DFT results

Crystal  Space group  Functional  Result
Sb4Se3Te3  Pm, No. 6  LDA  volume of the unit cell 587.5 Å³; number of formula units Z 2
Ga2AlAs2P  F222  GFN1-xTB (tight binding)  cell volume V (Z = 4) 443.6 Å³; volume per atom 18.48 Å³
Ca2SbCl  R-3m, No. 166  r2SCAN+rVV10  volume of the conventional unit cell (hexagonal axes, 12 atoms) 353.3 Å³; volume per atom 29.44 Å³
LiBe2PbGe  P4/nmm, No. 129  PBE  cell volume V (Z = 2) 170.5 Å³; volume per atom 17.05 Å³
HfV4O12  R3c, No. 161  HSE06  conventional cell volume (hexagonal axes) 1682 Å³; number of formula units Z 6
Pb(AsF6)F  P-1, No. 2  r²SCAN  unit cell volume (Z = 2) 237.6 Å³
Ta4BC  P4/mbm  SG4  unit-cell volume (Z = 4) 313.6 Å³; volume per atom 13.07 Å³
defect chalcopyrite HgGa2Se4  -  PET-OMAD-S (machine-learned potential)  unit cell volume 354.1 Å³; number of formula units Z 2
Ca2Zn7Cu5Ge4  Fmm2, No. 42  PBEsol  cell volume (72 atoms) 1122 Å³
AlBNAs  P3m1, No. 156  LDA  unit-cell volume 53.49 Å³; number of atoms in the cell 4
Sc6Ni2N  P21/c  r²SCAN  cell volume V (Z = 2) 323.3 Å³; volume per atom 17.96 Å³
Ti2S  P6_3/mmc, No. 194  HSE06  cell volume V (6 atoms) 94.24 Å³; volume per atom 15.71 Å³